{"compound": "NbSi4C5", "space_group": "No. 156", "method": "r2SCAN", "unit cell volume [Å³]": 111.4, "number of atoms in the cell": 10}